First-principles data

[r2SCAN meta-GGA] orthorhombic Au5In3 (Cmcm): permittivity at 633 nm (ε1) = -26, permittivity at 633 nm (ε2) = 20
[r2SCAN meta-GGA] tetragonal MgAu3Al2 (P4/mmm): volume = 17 Å³ per atom
[r²SCAN+rVV10] monoclinic C7H6O2S5 (P21): distance to the next valence band = 0.00 eV
[r2SCAN meta-GGA] HgZn4Te5 (I-4m2): calculated smallest direct gap = 1.135 eV
[r²SCAN+rVV10 with HSE06 band edges] orthorhombic Sc2TeSe2 (Immm), magnesium dopant on a scandium site, under the most favorable growth conditions for the defect: formation energy with Fermi level in mid gap = 0.36 eV
[r2SCAN meta-GGA] tetragonal V3WMn2 (P4/mmm): states at the Fermi level per eV per atom of its element (V 3d) = 0.30, states at the Fermi level per eV per atom of its element (W 5d) = 0.22, states at the Fermi level per eV per atom of its element (Mn 3d) = 0.25
[r²SCAN+rVV10] WC-type TaAs(10-11) surface: surface energy = 2.3 J/m²
[r2SCAN meta-GGA] ScW2Fe9 (R-3m): plasma frequency = 2.89 eV, rms Fermi velocity = 2.83 ×10⁵ m/s, resistivity times mean free path = 17.9 ×10⁻¹⁶ Ω m², lowest plasma frequency = 2.87 eV, highest plasma frequency = 2.93 eV, resistivity times mean free path along best axis = 17.6 ×10⁻¹⁶ Ω m²
[LAK] rhombohedral PbHg2BeTe4 (R3m): calculated band gap = 0.3 eV
[HSE06 hybrid DFT] rhombohedral ScCuGa2 (R-3m): density of states within about 0.2 eV of the Fermi level = 0.297 states/eV per atom, mean Fermi velocity = 8.193 10⁵ m/s
[r²SCAN shifted to the HSE06 gap+SOC] BiZnInF6 (P312): refractive index at 589 nm (across c) = 1.81, refractive index at 589 nm (along c) = 1.78
[r²SCAN+SOC] BaCuMnSe3 (Cmcm): orbital moments (spins along c, Cu) = 0.007 μB, orbital moments (spins along a, Cu) = 0.000 μB
[r²SCAN+rVV10] rhombohedral KPrS2 (R-3m) (remark: 4f levels left out): calculated least direct gap = 2.96 eV
[r2SCAN meta-GGA] orthorhombic Cu2ZnGeSe4 (Fmm2): lattice constant a = 7.889 Å, lattice constant b = 7.899 Å, lattice constant c = 11.19 Å, density = 5.536 g/cm³, mean distance to the nearest neighbour = 2.406 Å, mean distance from Zn to its 4 nearest neighbours = 2.478 Å [experiment: Cu2ZnGeSe4 (tetragonal): density = 5.54 g/cm³ (calculated from lattice parameters)]
[r2SCAN meta-GGA] tetragonal Sr2Pt3AuSb4 (P-4m2): reflectance (450 nm) = 41 %, reflectance (550 nm) = 45 %, reflectance (633 nm) = 49 %, reflectance (650 nm) = 51 %
[WC] trigonal TlGeGaF6 (P3) (remark: doubtful): hole mass (harmonic mean over directions) = 4.899 m_e